Simulation summary

| Compound | Symmetry | Theory | Result |
|---|---|---|---|
| Cs$_{4}$ScNp$_{3}$S$_{8}$ | R$\bar{3}$m | r²SCAN+rVV10 | size of the spin moment per neptunium atom with spin-orbit interaction included 3.48 μ_B; net spin magnetic moment including spin–orbit interaction 11.62 μB per formula unit |
| Sb2CNS3F11 | P-1 | r²SCAN+rVV10 | size of the spin moment per sulfur atom with spin-orbit interaction included 0.13 μ_B; net spin magnetic moment including spin–orbit interaction 1.00 μB per formula unit |
| Hf$_{8}$MnPd$_{3}$ | P4/mmm | DFT-r2SCAN | size of the spin moment per manganese atom with spin-orbit interaction included 3.81 μ_B |
| MnCuSb$_{2}$ | Amm2 | DFT-r2SCAN | size of the spin moment per manganese atom with spin-orbit interaction included 3.78 μ_B; net spin magnetic moment including spin–orbit interaction 3.66 μB per formula unit |
| HfFe4B | P6/mmm | DFT-r2SCAN | size of the spin moment per hafnium atom with spin-orbit interaction included 0.42 μ_B; net spin magnetic moment including spin–orbit interaction 7.85 μB per formula unit |
| FeSn$_{2}$(BO$_{3}$)$_{2}$ | C2/m | r²SCAN+U+rVV10 | size of the spin moment per iron atom with spin-orbit interaction included 3.46 μ_B |
| ZrCuAu | I4mm | DFT-r2SCAN | size of the spin moment per zirconium atom with spin-orbit interaction included 0.24 μ_B |
| Ra$_{2}$UAmO$_{6}$ | C2/m | r²SCAN+U | size of the spin moment per uranium atom with spin-orbit interaction included 0.88 μ_B; size of the spin moment per americium atom with spin-orbit interaction included 5.12 μ_B |